{"compound": "CoCl2·H2O", "space_group": "Pna21", "method": "r2SCAN+U+rVV10 and HSE06", "high-frequency dielectric constant": 3.01, "ε_ion": 5.69, "optical refractive index": 1.74, "birefringence": 0.076, "reflectivity below the band gap": 0.072, "high-frequency polarizability α∞ [Å³ per formula unit]": 8.20}
{"compound": "CaMn4O6", "space_group": "No. 4", "method": "HSE06", "high-frequency dielectric constant": 4.92, "optical refractive index": 2.22, "birefringence": 0.338, "reflectivity below the band gap": 0.143, "high-frequency polarizability α∞ [Å³ per formula unit]": 16.6}